Calculated properties

Calculations on Sr2PdIn3 in Cm, monoclinic with r2SCAN meta-GGA yield a ρel-ph (T = 300 K, lowest-resistivity direction) of 22.59 uOhm cm.
Calculations on ScZr2N3 in P-3m1, trigonal with r2SCAN meta-GGA yield a ρel-ph (T = 300 K, lowest-resistivity direction) of 15.54 uOhm cm.
Calculations on HfFeCo4 in F-43m, cubic with DFT (PBEsol) yield a ρel-ph (T = 300 K, lowest-resistivity direction) of 26.62 uOhm cm, an average phonon-limited current spin polarization of 77 %, a magnitude of the mean phonon-limited current spin polarization of 77 % and a phonon-limited current spin polarization P, maximized over direction of 77 %.